Compound & Space group & Case & Method & Remark & Result \\
\hline
C11H8N2S & #4 & - & r²SCAN+rVV10 & - & rate of change of the band gap with pressure -199 meV/GPa; calculated hydrostatic deformation potential of the gap (dE_g/dlnV) 2.14 eV; calculated rate of change of the minimum vertical gap with the natural logarithm of volume 2.14 eV; hydrostatic bulk modulus 10.7 GPa \\
TaVO4 & #109 & - & r2SCAN & - & density ρ 7.42 g/cc; ΔE vs. competing phases -35 meV/atom; cohesion energy 6.94 eV/atom \\
Hf3ON & #160 & - & r2SCAN & - & formation enthalpy -1.8 eV/atom \\
La3Pd4 & R-3 & - & r2SCAN & - & density ρ 8.50 g/cc; ΔE vs. competing phases 8 meV/atom; cohesion energy 4.88 eV/atom; N(EF) 0.60 per eV per atom \\
InGe3N5 & #6 & - & PET-MAD, harmonic, on a structure that the potential relaxed and DFT didn't & - & frequency of the softest zone-centre optic mode with a machine-learning interatomic potential (negative when imaginary) 67 1/cm; highest Γ-point phonon frequency without LO-TO splitting (machine-learning potential) 931 1/cm; lowest vibrational wavenumber among modes that double the unit cell (machine-learned force field, negative when imaginary) 36 1/cm; MLIP minimum phonon frequency ω_min (negative if imaginary, otherwise 0) 0 1/cm; highest phonon wavenumber calculated with a machine-learning force field 932 1/cm; average phonon frequency from a machine-learning interatomic potential 436 1/cm \\
Ca6ZrO8 & #225 & mobile electrons & r²SCAN with spin–orbit coupling & - & Seebeck coefficient at 600 K and a carrier concentration of 1e+18 cm⁻³ -654 μV K⁻¹; Seebeck coefficient at 600 K and a carrier concentration of 1e+19 cm⁻³ -456 μV K⁻¹; Seebeck coefficient at 600 K and a carrier concentration of 1e+20 cm⁻³ -262 μV K⁻¹; Seebeck coefficient at 600 K and a carrier concentration of 1e+21 cm⁻³ -98 μV K⁻¹ \\
WMoSe4 & #187 & at 600 kelvin & r²SCAN+rVV10 & - & v_median of heat carriers along the axis of smallest κ 1.3 km s⁻¹; median τ of heat-carrying phonons along the direction of lowest κ 49 ps \\
Sr3RuN3 & #63 & - & r2SCAN & - & average ruthenium spin moment with its induced spin polarisation included 1 Bohr magnetons \\
MgPd(100) on a Sr4As2O(001) substrate & - & - & r²SCAN+rVV10 & this method failed a lab check: work of separation & W_sep 1.52 J/m2 \\
Ba3CoSn2O9 & #164 & - & r²SCAN+U & - & dNN(Co–O) 1.99 Å; dNN(Sn–O) 2.05 Å; dNN(Ba–O) 2.85 Å \\
ScIn3BN5 & #160 & - & DSH & - & calculated minimum direct band gap 1.349 eV \\
TeAsI & #11 & -1.2% (100) biaxial strain & PBEsol+D3(BJ) & - & electron effective mass 0.23 m_e \\
Bi2In4S9(001) on a V2MoO8(010) substrate & - & - & r²SCAN+rVV10 & - & W_sep 0.97 J/m2; shortest nearest-neighbour distance across the interface 2.48 Å; dipole-induced potential shift at the interface -0.69 eV \\
ReGe2 & #12 & - & r2SCAN & - & calculated energy gap including spin-orbit interaction 0.00 eV \\
Na3Sc3IrO8 & R-3m & - & r2SCAN & - & formation enthalpy -2.6 eV/atom \\
Rh2H & #166 & - & G₀W₀@r²SCAN & - & G0W0 quasiparticle lifetime of electrons 2 eV above the Fermi level 3.5 fs; G0W0 electron inelastic mean free path at 2 eV 3.5 nm; G0W0 electron inelastic mean free path at 5 eV 2.0 nm; hot-hole lifetime at 2 eV (G0W0) 2.6 fs; hole λ_inel (2 eV, G₀W₀) 1.1 nm \\
Pd4NiCuSn2 & #47 & - & PBEsol & - & density of electronic states g(E) within roughly 0.2 eV on either side of the Fermi level 0.389 states/eV per atom \\
V6CP2 & #12 & - & r2SCAN & - & bare Drude plasma energy 3.36 eV; smallest eigenvalue of the unscreened plasma frequency tensor 3.23 eV; lowest plasmon energy 22.56 eV; quasi-static Q_LSPR (−ε1/ε2) at 633 nm 0.01; solar absorptance αs (opaque) 40 %; T_vis of a 10 nm film 19 % \\
AuSn2Sb & #160 & - & r2SCAN & - & ab-plane ρ × λ 15.83 10⁻¹⁶ Ω m²; product of resistivity and electron mean free path along the c direction 6.804 10⁻¹⁶ Ω m² \\
PbZrO3 (lead(II) zirconate) & #8 & mobile electrons & r²SCAN with spin–orbit coupling & - & Seebeck coefficient at 300 K and a carrier concentration of 1e+18 cm⁻³ -389 μV K⁻¹; Seebeck coefficient at 300 K and a carrier concentration of 1e+19 cm⁻³ -198 μV K⁻¹; Seebeck coefficient at 300 K and a carrier concentration of 1e+20 cm⁻³ -60 μV K⁻¹ \\
(10-10)-oriented Zr2InN surface & #194 & - & RPBE & - & DFT-RPBE adsorption energy Ead of molecularly adsorbed N2 -0.37 eV \\
GeSnC & Ima2 & - & PBEsol & - & V/N 18 Å³/atom \\
Zn2TeS & #33 & - & r²SCANh, of the electrons alone, at long wavelengths & - & refractive index anisotropy (Δn) 0.036; index of refraction (n) 2.516 \\
Li3Mg2NpS6 & #12 & - & r2SCAN & - & Vzz(Mg) 0.065 ×10²¹ V/m²; Mg quadrupolar asymmetry parameter ηQ 0.45; modulus of the magnesium nuclear quadrupole coupling e²Qq/h 0.314 MHz; highest-frequency Mg NQR line 0.091 MHz \\